Compound, Symmetry, Theory, Result
WZnAl2, "I-4m2, no. 119", MS2, cell volume V 115.2 Å³; number of atoms in the cell 8
In(IO3)3, P63, HSE06+D3, unit-cell volume 406.1 Å³; number of formula units Z 2; volume per atom 15.62 Å³
wurtzite AlSb, "P63mc, no. 186", PBEsol, unit cell volume (4 atoms) 116.5 Å³
HoNiPb5, "Pm, no. 6", r2SCAN, conventional cell volume 1898 Å³; number of formula units Z 10; volume per atom 27.11 Å³
Cs2PbBr4, "C2/m, no. 12", HSE06, unit cell volume (14 atoms) 581.4 Å³; volume per atom 41.53 Å³
HgZn2CdTe4, "Pm, no. 6", PET-MAD-S 1.6 (machine-learned potential), unit-cell volume 253.9 Å³; number of formula units Z 1
ZrCoNiGa, "F-43m, no. 216", r2SCAN, unit cell volume 225.3 Å³; number of atoms in the cell 16
Rb5Co2S5, "P21/m, no. 11", r2SCAN, cell volume V (Z = 2) 768.0 Å³
In3PSb2, "P3m1, no. 156", PBEsol, unit cell volume (6 atoms) 188.7 Å³
SiO2, "C2/c, no. 15", PBE, volume of the conventional unit cell (24 atoms) 372.8 Å³; volume per atom 15.54 Å³
Ti3SiC, "Cmcm, no. 63", r2SCAN, unit cell volume (20 atoms) 270.2 Å³
ScPtAg2, P4/mmm, PBEsol, unit cell volume 67.58 Å³; number of atoms in the cell 4; volume per atom 16.90 Å³
B1 ScN, -, PBE, unit cell volume (8 atoms) 91.79 Å³
W4BO, "I-4m2, no. 119", PBE, unit cell volume (Z = 2) 152.4 Å³
CSi3, "R3m, no. 160", MACE-MPA-0 (machine-learned potential), cell volume (hexagonal axes) 176.1 Å³; number of formula units Z 3; volume per atom 14.67 Å³
ZrRuSb, "P-62m, no. 189", r2SCAN, unit cell volume 170.1 Å³; number of formula units Z 3
Sc6Sn2O, "Fm-3m, no. 225", HSE06, unit cell volume 716.4 Å³; number of atoms in the cell 36
Ge2Ga2S5, "P-3m1, no. 164", LDA, unit cell volume (9 atoms) 163.9 Å³; volume per atom 18.22 Å³
ordered Hg0.25Zn0.75S, "Amm2, no. 38", WC, cell volume V 328.2 Å³; number of atoms in the cell 16; volume per atom 20.51 Å³
Mn3Co2Ge5, P3m1, r2SCAN, volume of the conventional unit cell 650.4 Å³; number of atoms in the cell 40
ZnGeAs2, "P-4m2, no. 115", r2SCAN, conventional cell volume (4 atoms) 90.24 Å³
LiGaGe2Se6, "Cc, no. 9", HSEsol, unit-cell volume (40 atoms) 1042 Å³
TaW2Mo3, "Pm, no. 6", PET-MAD-S 1.6 (machine-learned potential), unit cell volume (Z = 1) 96.94 Å³
Tl3TaS4, I-43m, rVV10, conventional cell volume 465.6 Å³; number of atoms in the cell 16